Simulation summary

At the r²SCAN level, LaZnTl (P63/mmc, hexagonal) shows a magnetic moment per formula unit of 0.00 μB.

At the r²SCAN+U level, MnGeO4 (Cmmm) shows a magnetic moment per formula unit of 0.00 μB.

According to GGA-PBE, Fe6CoNi5 (P4/mmm, tetragonal) (remark: another spin order may be lower) has a magnetic moment per formula unit of 20.17 μB.

According to HSE06+D3, Bi2CuInO6 (Pbca, orthorhombic) has a magnetic moment per formula unit of 0.00 μB.

At the r²SCAN level, CeHf2N4 (Cmcm, orthorhombic) shows a magnetic moment per formula unit of 0.00 μB.

At the r²SCAN level, CaLa2In3 (P4/mmm, tetragonal) shows a magnetic moment per formula unit of 0.00 μB.

According to r²SCAN, CeHf7O16 (P-1) has a magnetic moment per formula unit of 0.00 μB.

At the r²SCAN level, WGe2 (I4/mmm, tetragonal) shows a magnetic moment per formula unit of 0.00 μB.

At the r²SCAN level, Li2Sn2Te3 (R-3m, rhombohedral) shows a magnetic moment per formula unit of 0.00 μB.

According to HSE, Cu2Al2Te3Se (C2, monoclinic) has a magnetic moment per formula unit of 0.00 μB.

At the HISS level, PdMn7 (Fm-3m, cubic) (remark: another spin order may be lower) shows a magnetic moment per formula unit of 31.49 μB.

According to r²SCAN+rVV10, ZnSeCl (P-1, triclinic) has a magnetic moment per formula unit of 0.00 μB.

According to r²SCAN, WNi9Ga2 (P4/mmm) has a magnetic moment per formula unit of 0.00 μB.

At the GGA-PBEsol level, TiPt5Si (P4/mmm, tetragonal) shows a magnetic moment per formula unit of 0.00 μB.

According to r²SCAN, KMn3NbO9 (Pmn21, orthorhombic) (remark: another spin order may be lower) has a magnetic moment per formula unit of 9.00 μB.

At the r²SCAN+rVV10 level, OsRh3In4 (Im-3m, cubic) shows a magnetic moment per formula unit of 0.00 μB.

At the r²SCAN+U level, Ac2FeIrO8 (P-1) shows a magnetic moment per formula unit of 0.00 μB.

At the r²SCAN level, Nb3Bi (Pm-3n) shows a magnetic moment per formula unit of 0.00 μB.

At the HSE level, SrO2 (I4/mmm, tetragonal) shows a magnetic moment per formula unit of 0.00 μB.

According to r²SCAN, KCoMn2S4 (P2/c, monoclinic) (remark: the magnetic order is undecided) has a magnetic moment per formula unit of 6.0 μB.

According to DFT-LDA, Pt6AuMn (Fm-3m, cubic) (remark: not the ground state) has a magnetic moment per formula unit of 4.67 μB.

According to r²SCAN, elpasolite Rb2NaAlF6 (Fm-3m) has a magnetic moment per formula unit of 0.00 μB.

According to rev-vdW-DF2, TaSe3 (P21/m, monoclinic) has a magnetic moment per formula unit of 0.00 μB.

At the PBEsol+SOC level, PrNiGe (P63/mmc, hexagonal) (remark: other calculations of this phase find no net moment) shows a magnetic moment per formula unit of 1.64 μB.

According to optB86b-vdW, BTe (P63/mmc, hexagonal) has a magnetic moment per formula unit of 0.00 μB.

According to r²SCAN, FeGa3As4 (P-4m2, tetragonal) has a magnetic moment per formula unit of 0.00 μB.

At the r²SCAN+D3(BJ) level, VSe2 (R3m, rhombohedral) (remark: other calculations of this phase find no net moment) shows a magnetic moment per formula unit of 1.00 μB.

At the r²SCAN+rVV10 level, LuAgMg2S4 (Cmmm, orthorhombic) shows a magnetic moment per formula unit of 0.00 μB.

At the HSE level, NaCrHfTe4 (Cm, monoclinic) (remark: other calculations of this phase find no net moment) shows a magnetic moment per formula unit of 3.00 μB.

According to GGA-PBEsol, Ta2Cd6SnC (R-3m) has a magnetic moment per formula unit of 0.00 μB.

At the HSE level, PbZn2O4 (Imma) shows a magnetic moment per formula unit of 0.00 μB.

According to GGA-PBE, ScFe4P2 (P42/mnm) has a magnetic moment per formula unit of 0.00 μB.